Simulation summary

KO2RbZn in I4mm; LDA; unit cell volume (10 atoms) 198.7 Å³; volume per atom 19.87 Å³
SiSn in Pmma; PET-MAD-S 1.6 (machine-learned potential); unit cell volume 108.1 Å³; number of atoms in the cell 4